First-principles data

KPt2F11 in Ibam | r²SCAN | spontaneous magnetization 0.097 T
MnSnVCl6 in P-31c | r²SCAN+U+rVV10 | maximum local spin magnetic moment μ_spin within a sphere 4.49 μ_B
SnSi2Ge3 in P3m1, -1.5% biaxial strain parallel to (0001) | GFN1-xTB (tight binding) | energy relative to the unstrained structure 5.082 meV atom⁻¹ | average of the two in-plane principal stresses (tension taken as positive) -2.152 GPa
TiCoB2 in P21/c | r²SCAN | DOS within ~0.4 eV of EF 0.538 states/eV per atom
SrSn2Se3, (010) film, about 11 Å thick (on the ordered crystal's own axes) | optB88-vdW | E_vac − E_VBM 4.61 eV
ordered Sr0.5Ca0.5Si in Pmc21 | r²SCAN | heat of formation -0.55 eV atom⁻¹
RbLiVCl6 in P312 | HSE | computed direct band gap 2.45 eV
BaGa4O7 in P63/m, holes | HSE06 + spin-orbit coupling | peak relaxation-time-normalized power factor at room temperature 29 ×10¹⁰ W/(m K² s) | peak relaxation-time-normalized power factor at 600 K 39 ×10¹⁰ W/(m K² s) | peak relaxation-time-normalized power factor at 900 K 40 ×10¹⁰ W/(m K² s)
zinc blende manganous sulfide | GGA-PBEsol | heat of formation -0.51 eV atom⁻¹; vs measured: formation enthalpy -47.6 kcal/mol (β, sphalerite, 298 K)
LaMg3Cu8 in R3m | r²SCAN | average volume of lanthanum atoms by Bader partitioning 21.1 Å³ | average volume of magnesium atoms by Bader partitioning 6.5 Å³ | average volume of copper atoms by Bader partitioning 17.8 Å³
amorphous Sn29Al27Si23In21 oxide | r²SCAN with HSE06's shift (remark: a learned potential made the glass) | computed Tauc gap energy ET 3.317 eV | refractive index n at λ = 633 nm 1.833
Rb2In3 in I4/mmm, (110) surface, ending in In over RbIn, from the bulk band edges | r²SCAN | E_vac − E_VBM 3.24 eV